Computed values

Sr4Pt2Au (R-3m) | GGA-PBEsol | conventional cell volume (hexagonal axes) 588.9 Å³ | number of atoms in the cell 21 | volume per atom 28.04 Å³
CuW4 (I4/mmm) | rev-vdW-DF2 | conventional cell volume (Z = 2) 150.9 Å³ | volume per atom 15.09 Å³
AlFeLa2O6 (R-3) | CHGNet 0.3.0 (machine-learned potential) (remark: not the ground state) | conventional cell volume (hexagonal axes, Z = 3) 354.5 Å³ | volume per atom 11.82 Å³
Ge2CSn3Si2 (Cm) | PET-MAD-S 1.6 (machine-learned potential) | conventional cell volume 362.0 Å³ | number of formula units Z 2
Sn2Ge2STe2Se (Pm) | r²SCAN+rVV10 | conventional cell volume 220.2 Å³ | number of formula units Z 1
potassium hexafluorotitanate (Fm-3m) | r²SCAN | conventional cell volume 560.5 Å³ | number of formula units Z 4
LiNaKAsS4 (I-4) | optPBE-vdW | conventional cell volume (16 atoms) 389.7 Å³
Ca3AsClBr2 (P4/mmm) | optB88-vdW | conventional cell volume 201.6 Å³ | number of formula units Z 1
CoCeSiGe2 (I4mm) | HSE | conventional cell volume (10 atoms) 167.8 Å³
InGa2AgSc4 (R-3m) | r²SCAN | conventional cell volume (hexagonal axes, Z = 3) 481.5 Å³
zircon-type yttrium arsenate | r²SCAN+rVV10 | conventional cell volume (Z = 4) 311.8 Å³
CaGe (Cmcm) | r²SCAN | conventional cell volume 197.0 Å³ | number of formula units Z 4